{"compound": "AlB2-type TaB₂", "space_group": "P6/mmm", "method": "r²SCAN", "resistivity at 300 K (a) [μΩ cm]": 12, "resistivity at 300 K (c) [μΩ cm]": 12, "expt.": "resistivity 14 μΩ cm, resistivity 37.4 μΩ cm (293 K)"}
{"compound": "CaHf₇O₁₅", "space_group": "P1", "method": "r²SCAN", "density [g/cm³]": 9.46, "energy above competing phases [meV/atom]": 58, "cohesive energy [eV/atom]": 7.59}
{"compound": "In₃GaTe₄", "space_group": "I4̄2m", "method": "r2SCAN+rVV10", "formation energy [eV per atom]": -0.36}
{"compound": "Hf₂Pd₃Pt₃", "space_group": "Pmmm", "method": "r²SCAN", "remark": "metallic, and in good metals electrons carry most of the heat", "bulk over shear modulus": 2.11, "longitudinal sound speed [km/s]": 4.71, "transverse sound speed [km/s]": 2.54, "mean sound speed [km/s]": 2.83, "Debye temperature [K]": 335, "minimum lattice thermal conductivity [W/(m K)]": 0.86}
{"compound": "ZrH2Cl3", "space_group": "P63/mmc", "method": "r2SCAN+rVV10", "interband ε2 (3 eV)": 0.12, "interband ε2 (5 eV)": 4.1}
{"compound": "AgBrCl", "system": "neutral V_Br in a sheet, 36-atom cell", "method": "HSEsol", "remark": "doubtful: the run may have ended in a false, metastable or unconverged electronic or spin state", "work function [eV]": 7.00}
{"compound": "C₁₂H₁₈Cl₂N₂PdS", "space_group": "P1̄", "method": "r2SCAN+rVV10", "mean Bader charge (N) [e]": -1.15, "mean Bader charge (H) [e]": 0.06, "mean Bader charge (Pd) [e]": 0.60, "mean Bader charge (C) [e]": 0.14, "mean Bader charge (S) [e]": 0.15, "mean Bader charge (Cl) [e]": -0.58}
{"compound": "Li(110) on a ScPt(110) substrate", "method": "r2SCAN+rVV10", "work of separation [J/m²]": 1.65, "shortest distance across [Å]": 2.56, "contact potential [eV]": -0.426}